DFT results

Crystal	Symmetry	Theory	Result
CdLi<sub>2</sub>SiS<sub>2</sub>Se<sub>2</sub>	Cc, no. 9	DFT (PBEsol)	unit cell volume 700.1 Å³; number of formula units Z 4; volume per atom 21.88 Å³
Al<sub>5</sub>P<sub>3</sub>BiSb	R3m, no. 160	SevenNet-0 (machine-learned potential)	cell volume (hexagonal axes, Z = 3) 729.4 Å³
IrO<sub>2</sub>	P4<sub>2</sub>/mnm, no. 136	DFT (PBE)	conventional cell volume 65.23 Å³; number of atoms in the cell 6
Sn<sub>3</sub>Ru<sub>2</sub>	P-4c2, no. 116	DFT (r2SCAN)	volume of the unit cell (Z = 4) 382.8 Å³
PdRh<sub>2</sub>Si<sub>3</sub>	Pnma, no. 62	DFT (r2SCAN)	cell volume 338.6 Å³; number of atoms in the cell 24
Ti5Mo4	P-3m1	PET-OMat-S (machine-learned potential)	cell volume V (Z = 1) 145.5 Å³
Ta<sub>12</sub>OsBi<sub>3</sub>O<sub>36</sub>	Cm, no. 8	DFT (r2SCAN)	unit cell volume (Z = 2) 1328 Å³
rock-salt SnS	Fm-3m	PET-OMat-S (machine-learned potential)	volume of the unit cell 200.0 Å³; number of formula units Z 4; volume per atom 25.01 Å³
Al<sub>6</sub>TiZr	P-6m2, no. 187	optB86b-vdW	unit cell volume 132.4 Å³; number of formula units Z 1
HfSe<sub>2</sub>	Pa-3, no. 205	PET-OMAD-S+D3(BJ) (machine-learned potential)	unit cell volume 269.8 Å³; number of atoms in the cell 12; volume per atom 22.48 Å³
AuPt<sub>4</sub>	I4/m, no. 87	r2SCAN+D3(BJ)	unit cell volume 154.7 Å³; number of atoms in the cell 10; volume per atom 15.47 Å³
Ag4NiAu	P4/mmm	DFT (PBEsol)	volume of the conventional unit cell 93.61 Å³; number of atoms in the cell 6; volume per atom 15.60 Å³
B2 FeSi	-	TM	volume of the unit cell 20.37 Å³; number of atoms in the cell 2
ordered In<sub>0.5</sub>Ga<sub>0.5</sub>N	P3m1, no. 156	PET-OMat-S (machine-learned potential)	unit cell volume (4 atoms) 55.63 Å³
Sn<sub>2</sub>OI<sub>2</sub>	C2/m, no. 12	r2SCAN+rVV10	conventional cell volume 717.0 Å³; number of formula units Z 4
Li<sub>2</sub>RbF<sub>3</sub>	Immm, no. 71	DFT (PBEsol)	conventional cell volume 145.9 Å³; number of atoms in the cell 12; volume per atom 12.15 Å³